First-principles data

In the lab, Bi2O3 (δ) shows a band gap of 2.75 eV (indirect). HSE gives epsilon-bismuth oxide a calculated band gap of 3.27 eV.